Calculated properties

crystal; space group; functional; remark; result; measured
Nb2NdCsO7; P4/mmm; hybrid DFT (HSE06); 4f levels left out; calculated band gap 2.99 eV; Nb2NdCsO7 (phase not stated): band gap = 3.64 eV (powder)
AlBPSb; P3m1; PET-MAD-S 1.6 (machine-learned potential); -; lowest optical phonon at the zone centre (negative if imaginary) 99.18 cm⁻¹; -
TaSiC2; P-4m2; DFT (r2SCAN); -; formation energy -0.07 eV/atom; -
KNO2 (potassium nitrite); Imm2; hybrid DFT (HSE06); -; calculated band gap 4.48 eV; -